Simulation summary

MgPd5Zn2 [#139] was studied in DFT-PBEsol, where its volume of the conventional unit cell (16 atoms) equals 229.2 Å³. layered lithium niobite was studied in r²SCAN+rVV10, where its unit-cell volume (Z = 2) equals 75.44 Å³ and its volume per atom equals 9.430 Å³. cesium iodate [#31] was studied in DFT-r2SCAN, where its unit cell volume (Z = 2) equals 206.1 Å³ and its volume per atom equals 20.61 Å³. BaGa2H2 [#164] was studied in PET-OMAD-S (machine-learned potential), where its unit-cell volume (Z = 1) equals 83.88 Å³.